Computed values

With DFT (r2SCAN), we obtain for SrAg2ZnSn intermetallic [Imm2, orthorhombic] a volume of 23 Å³/atom.